r²SCAN+U gives Rb₄Mg₃VF₁₂ (Im-3m) a volume per atom of 13.7 Å3/atom.